First-principles data

Compound  Symmetry  Case  Functional  E$_{strained}$ − E$_{unstrained}$ [meV per atom]  Average in-plane normal stress (+ tensile, − compressive) [GPa]
C2 Ge1 Si1  R3m  (0001)-plane biaxial strain: +2.4%  PET-MAD-S 1.6 (machine-learned potential)  17.58  9.730